At the r2SCAN+rVV10 level, Be$_5$Li$_3$K$_3$F$_{16}$ (space group P$\bar{1}$) shows a volume of the unit cell of 736.6 Å³, a number of formula units Z of 2 and a volume per atom of 13.64 Å³.
At the HISS level, Mo5RuAgAl (space group Pmm2) shows a volume of the unit cell of 119.7 Å³ and a number of atoms in the cell of 8.
According to r2SCAN meta-GGA, AlGa$_2$Mn$_3$ (space group Cmmm) has a volume of the unit cell of 161.6 Å³ and a number of formula units Z of 2.
At the DFT (PBEsol) level, TlY$_2$P$_3$ (space group P$\bar{6}$m2) shows a volume of the unit cell of 135.8 Å³ and a number of atoms in the cell of 6.
According to DFT-LDA, B$_2$NAs (space group P$\bar{6}$m2) has a volume of the unit cell (Z = 1) of 50.99 Å³.
At the DFT (PBE) level, TaGe (space group F$\bar{4}$3m) shows a volume of the unit cell of 200.6 Å³ and a number of formula units Z of 4.
According to DFT (PBEsol), KHO (space group Cmc2$_1$) has a volume of the unit cell (Z = 4) of 157.9 Å³.
According to PET-OMAD-S (machine-learned potential), Mg$_3$Hg$_2$S$_4$Se (space group R3m) has a volume of the unit cell (hexagonal axes) of 729.7 Å³ and a number of formula units Z of 3.
At the HSE06 hybrid DFT level, Ba4PBiS (space group I4mm) shows a volume of the unit cell (Z = 2) of 582.1 Å³.
According to DFT (PBE), Heusler Ru2MnSi (space group Fm-3m) has a volume of the unit cell (Z = 4) of 206.2 Å³ and a volume per atom of 12.89 Å³.
At the r2SCAN+rVV10 level, strontium imide (space group Pnma) shows a volume of the unit cell of 163.7 Å³ and a number of formula units Z of 4.
At the SevenNet-0 (machine-learned potential) level, InCd$_2$LiS$_4$ (space group I$\bar{4}$2m) shows a volume of the unit cell (16 atoms) of 396.8 Å³.
According to r2SCAN meta-GGA, NiPtAl$_4$ (space group Cmmm) has a volume of the unit cell (Z = 2) of 168.8 Å³.
At the DFT (PBEsol) level, AlIn$_2$NAs$_2$ (space group Imm2) shows a volume of the unit cell of 252.6 Å³ and a number of formula units Z of 2.
According to r2SCAN meta-GGA, Rh$_2$ZrMg (space group P4/mmm) has a volume of the unit cell of 65.32 Å³ and a number of formula units Z of 1.
According to PET-OMat-S (machine-learned potential), Ni2Cu4Sn7Sb (space group Pm) has a volume of the unit cell (Z = 1) of 281.5 Å³ and a volume per atom of 20.11 Å³.